Computed values

GGA-PBEsol run on Li8SeO3 (Pm-3m, no. 221) finished: polycrystalline shear modulus in the Voigt-Reuss-Hill approximation = 35.54 GPa, Hill-averaged Young's modulus = 89.42 GPa, highest zone-center phonon frequency of the computed cell = 732.4 1/cm, Poisson's ratio (Voigt–Reuss–Hill average) = 0.258, polycrystalline longitudinal elastic wave velocity v_l = 6.664 km s⁻¹, transverse wave speed c_T in a polycrystalline solid = 3.806 km s⁻¹
PET-OMat-S+D3(BJ) (machine-learned potential) run on NaCl-type magnesium selenide finished: polycrystalline shear modulus in the Voigt-Reuss-Hill approximation = 46.50 GPa, Hill-averaged Young's modulus = 112.8 GPa, C11 = 134.7 GPa, C12 = 30.91 GPa, C44 = 43.20 GPa, Poisson's ratio (Voigt–Reuss–Hill average) = 0.213